r2SCAN meta-GGA predicts that SrAgSn2 (Cmcm) has a 4d-projected local density of states at the Fermi level per eV per strontium atom of 0.29, a 4d-projected local density of states at the Fermi level per eV per silver atom of 0.058, a 5s-projected local density of states at the Fermi level per eV per tin atom of 0.053 and a 5p-projected local density of states at the Fermi level per eV per tin atom of 0.35.
r2SCAN+U gives Cs2NpO2(SO4)2 (P21/c) a ΔE_f of -2.24 eV/atom.
r2SCAN meta-GGA predicts that V2B (Fddd) has an absorption cross section per unit volume of a small sphere in water from 400 to 700 nm of 11 μm²/μm³ and an absorption cross section per unit volume of a small sphere in water from 700 to 1350 nm of 3.8 μm²/μm³.
DFT (PBEsol) gives the (110) surface of half-Heusler LiZnAs (F-43m) (16.6 Å film) a surface electron affinity χ of 3.17 eV.
r2SCAN+U predicts that V2SiO4 (Pnma) has an isochoric specific heat capacity (298 K) of 0.621 J g⁻¹ K⁻¹.
DFT (PBEsol) predicts that GaZrN2 (C2/m) has a volume per atom of 11.2 Å3/atom.
DFT (PBEsol) gives Pb3SnSe4 (I4/mmm) a volume per atom of 27.9 Å3/atom.
r2SCAN meta-GGA predicts that ZnInSnS4 (Imma) has an intraband plasma frequency of 2.54 eV, a √⟨v_F²⟩ of 4.42 ×10⁵ m/s, an interconnect figure of merit ρλ of 34.6 ×10⁻¹⁶ Ω m², a ħω_p,min of 2.22 eV, a largest intraband plasma frequency of 2.96 eV and a resistivity × MFP along the best axis of 26.6 ×10⁻¹⁶ Ω m².
HSE06 hybrid DFT predicts that a C30H28Co2N6O10(100) slab (P-1) (H (out of CH2) termination above HO (out of C2H3O), O, H (out of CoHO), CoO (out of CoHO), CH, H, CHNO, CN, CH, C2H2 (out of C2H3O), C, C, CHNO, CH2, CH (out of CH2) and 2 C, from the bulk band edges) has an E_vac − E_VBM of 5.74 eV.
r2SCAN+U+rVV10 gives TiOCl (Pmmn) a phonon free energy F_ph(50 K) of 55 meV per atom, a phonon free energy F_ph(100 K) of 53 meV per atom, a phonon free energy F_ph(200 K) of 42 meV per atom, a phonon free energy F_ph(298 K) of 23 meV per atom, a phonon free energy F_ph(600 K) of -76 meV per atom and a phonon free energy F_ph(1000 K) of -262 meV per atom.
mBEEF predicts that Ge2Se3 (R-3m) has an electronic DOS in a window of about ±0.2 eV centered on the Fermi energy of 0.430 states/eV per atom.
r2SCAN+rVV10 with HSE06 band edges gives an Er-for-In substitution in ZB InP (in the growth regime where the defect forms most readily) a defect formation energy at mid-gap of 1.65 eV.
r2SCAN + spin-orbit coupling predicts that Al2SiS (I-42d) has an intrinsic Seebeck coefficient at 900 K with DOS scattering of -770 μV K⁻¹.
r2SCAN meta-GGA predicts that the (112) surface of HfAl2Ge (I4/mmm) has a surface energy σ of 1.09 J/m^2.
r2SCAN meta-GGA gives Ti4Te5S (C2/m) a C44 of 35.6 GPa, a C55 of 31.7 GPa, a C66 of 37.5 GPa, a C15 of 3.6 GPa, a C25 of -7.0 GPa and a C35 of -8.4 GPa.
r2SCAN meta-GGA predicts that ScMg4Rh5 (P4/mmm) has a V_zz at the Sc nucleus of -0.08 ×10²¹ V/m², an asymmetry parameter of the electric field gradient at Sc of 0.00, a Sc NQCC (absolute value) of 0.432 MHz and a highest nuclear quadrupole resonance frequency of scandium of 0.093 MHz.
RPA+ on HSE06's orbitals gives Hf-vacancy-assisted migration of Hf-site Ti in monoclinic HfO2 (-4 charge state) (remark: this method missed its lab check) an energy barrier to migration along [0 0 1] of 2.47 eV.
r2SCAN+U+rVV10 predicts that Rb3CrBr6 (R-3c) has a T_C of 1.1 K, a T_MF of 1.6 K, a Curie–Weiss θ of 1.6 K and a total magnon bandwidth W_mag of 0.53 meV.
r2SCAN + spin-orbit coupling gives holes in Y2SiO5 (Pnma) a S at carrier concentration 1e+18 cm⁻³ and T = 900 K of 822 μV K⁻¹, a S at carrier concentration 1e+19 cm⁻³ and T = 900 K of 623 μV K⁻¹, a S at carrier concentration 1e+20 cm⁻³ and T = 900 K of 425 μV K⁻¹ and a S at carrier concentration 1e+21 cm⁻³ and T = 900 K of 223 μV K⁻¹.
PBEsol+DMFT gives the neutral Ti self-interstitial in ZrTiGe4O12 (C2) (36-atom simulation cell) a largest paramagnetic-state d-shell local moment at long times of 0.978 μ_B and a largest instantaneous d-electron local moment of 1.342 μ_B.
r2SCAN + spin-orbit coupling gives LaAlTe2 (Pm) (remark: The undoped crystal's own electrons and holes change the coefficient by 10 μV/K or more up to 10¹⁸ per cm³ at 600 K and up to 10¹⁹ at 900 K, and the second set's often at heavier doping and lower temperature too. Those values hang on the gap, and on giving electrons and holes the same relaxation time. r2SCAN usually makes a gap too narrow. HSE06 gives these bands a gap of 0.56 eV) an undoped conductivity σ divided by scattering time τ at room temperature of 0.00016 ×10¹⁸ per Ω m s, an undoped conductivity σ divided by scattering time τ at 600 K of 0.046 ×10¹⁸ per Ω m s and an undoped conductivity σ divided by scattering time τ at 900 K of 0.42 ×10¹⁸ per Ω m s.
r2SCAN+rVV10 predicts that SiClF3 (P21) has a magnetic moment of 0.00 μ_B/atom.
r2SCAN meta-GGA gives Ba2Pt4AuAs3 (P-4m2) an ε_1 at 633 nm of 3.3 and an imaginary part of the relative permittivity at 633 nm of 16.
r2SCAN+rVV10 and r2SCAN predicts that MgHgTe2 (I-42d) has a C11 of 50.2 GPa, a C12 of 35.5 GPa, a C13 of 35.8 GPa, a C33 of 51.9 GPa, a C44 of 18.7 GPa and a C66 of 18.5 GPa.
r2SCAN meta-GGA gives an AgTlO2(11-20) slab (R-3m) (5.1 Å thick layer) an E_vac − E_VBM of 5.42 eV.
r2SCAN meta-GGA predicts that ScNiPdSi3 (I4/mmm) has an intraband plasma frequency of 3.42 eV, a √⟨v_F²⟩ of 3.92 ×10⁵ m/s, an interconnect figure of merit ρλ of 19.4 ×10⁻¹⁶ Ω m², a ħω_p,min of 1.79 eV, a largest intraband plasma frequency of 3.99 eV and a resistivity × MFP along the best axis of 14.1 ×10⁻¹⁶ Ω m².
r2SCAN+rVV10 gives In2Sn2S5 (C2/m) a m*_e (∥ layers) of 0.30 mₑ, a conduction-band density-of-states effective mass of 0.57 mₑ, a conduction band effective density of states N_c at room temperature of 1.1e+19 cm⁻³, a CB1–CB2 separation of 0.46 eV, an effective mass (holes) of 0.27 mₑ and an effective hole mass in the layer plane of 0.35 mₑ.
HSE06 hybrid DFT predicts that Mn2Al3Ga3 (C222) (under biaxial strain of -1.2% in the (001) plane) (remark: doubtful) has an elastic strain energy of 2.137 meV per atom and a direction-averaged in-plane stress σ_ip (positive for tension) of -1.692 GPa.
r2SCAN+rVV10 gives CuZnTe2 (I-42d) a reflection dip wavelength λ_dip of 620 nm and a reflectance at the dip of 4 %.
r2SCAN meta-GGA predicts that BaCaRu2Ge2 (P4mm) has an imaginary part of the dielectric constant due to interband transitions at 0.5 eV of 7.7, an imaginary part of the dielectric constant due to interband transitions at 0.75 eV of 31, an imaginary part of the dielectric constant due to interband transitions at 1 eV of 23, an imaginary part of the dielectric constant due to interband transitions at 1.25 eV of 20, an imaginary part of the dielectric constant due to interband transitions at 1.5 eV of 18 and an imaginary part of the dielectric constant due to interband transitions at 2 eV of 15.
r2SCAN + spin-orbit coupling predicts that conduction-band electrons in Ge(PO4)F (Pnma) has a S at carrier concentration 1e+18 cm⁻³ and T = 300 K of -408 μV K⁻¹, a S at carrier concentration 1e+19 cm⁻³ and T = 300 K of -217 μV K⁻¹ and a S at carrier concentration 1e+20 cm⁻³ and T = 300 K of -71 μV K⁻¹.
r2SCAN+rVV10 gives CaAg2GeSe4 (I222) a dE_g/dP of -91.9 meV/GPa, a theoretical bandgap volume deformation potential α_V of 3.45 eV, a theoretical rate of change of the minimum vertical gap with the natural logarithm of volume of 3.31 eV and a bulk modulus of 37.5 GPa.